EuMnO₃ [Pnma] | r²SCAN+U | unit cell volume (20 atoms): 227.6 Å³ | volume per atom: 11.38 Å³
Na2MgSe2 [Ibam] | DFT-LDA | cell volume (Z = 4): 489.7 Å³ | volume per atom: 24.49 Å³